According to PBE, copper antimony disulfide (space group Pnma) has a cell volume V (Z = 4) of 377.8 Å³.
At the r2SCAN+D4 level, antifluorite potassium telluride shows a volume of the unit cell (Z = 4) of 541.8 Å³ and a volume per atom of 45.15 Å³.
At the LDA level, MoMnAl (space group I4mm) shows a conventional cell volume (Z = 2) of 77.30 Å³.
According to PBEsol, Hf2Ru (space group P4/mmm) has a conventional cell volume of 108.5 Å³, a number of atoms in the cell of 6 and a volume per atom of 18.09 Å³.
According to PBE, PbSrRu2O6 (space group P4mm) has a conventional cell volume (10 atoms) of 125.5 Å³.
According to PBEsol, BaAg2GeS4 (space group I-42m) has a volume of the conventional unit cell (16 atoms) of 366.4 Å³.
According to SevenNet-l3i5 (machine-learned potential), K3As5O9 (space group P31m) has a unit-cell volume (Z = 1) of 355.1 Å³.
According to r2SCAN+rVV10, TeF2 (space group Pnn2) has a conventional cell volume (Z = 2) of 103.6 Å³ and a volume per atom of 17.27 Å³.
At the GAM level, ZnB2SiO6 (space group R-3) shows a unit cell volume (hexagonal axes) of 258.9 Å³ and a number of atoms in the cell of 30.
According to MACE-MPA-0 (machine-learned potential), ScHf2TaO8 (space group I-4) has a volume of the unit cell of 268.3 Å³ and a number of atoms in the cell of 24.
According to HSE06, AgCu2Bi4 (space group R-3m) has a conventional cell volume (hexagonal axes) of 518.4 Å³ and a number of atoms in the cell of 21.
According to r2SCAN, ScTiB4 (space group P6/mmm) has a conventional cell volume (6 atoms) of 55.44 Å³.
At the MACE-MPA-0 (machine-learned potential) level, Sr5TaSb3O15 (space group P3m1) shows a unit-cell volume (Z = 1) of 333.5 Å³.
According to vdW-DF-cx, hexavanadium tridecaoxide (space group C2/m) has a unit cell volume of 429.4 Å³ and a number of formula units Z of 2.
At the r2SCAN level, Li2FeBr4 (space group Cmmm) shows a volume of the conventional unit cell (14 atoms) of 324.2 Å³.
At the PBEsol level, WPtAu (space group P4/nmm) shows a unit cell volume of 95.20 Å³ and a number of atoms in the cell of 6.
At the r2SCAN+U level, ZnFeInO4 (space group P4122) shows a cell volume V (Z = 4) of 325.4 Å³.
At the LDA level, A15 V3Ir (space group Pm-3n) shows a unit cell volume (Z = 2) of 103.2 Å³.
At the PBE level, NbCo2 (space group P-3m1) shows a cell volume (Z = 1) of 40.95 Å³.
According to r2SCAN, Ag2Al3C (space group P-3m1) has a volume of the unit cell of 175.9 Å³, a number of formula units Z of 2 and a volume per atom of 14.66 Å³.
According to r2SCAN, Pt2CdZn (space group Pmmm) has a unit cell volume of 62.60 Å³ and a number of atoms in the cell of 4.
According to PBE, Hf2SiN4 (space group R3m) has a cell volume (hexagonal axes) of 489.0 Å³, a number of atoms in the cell of 42 and a volume per atom of 11.64 Å³.
According to r2SCAN, NdAuIn (space group P-62m) has a unit-cell volume of 218.8 Å³ and a number of atoms in the cell of 9.
According to PET-OMat-S (machine-learned potential), RuCoNi2Al4 (space group Amm2) has a volume of the conventional unit cell of 197.5 Å³ and a number of formula units Z of 2.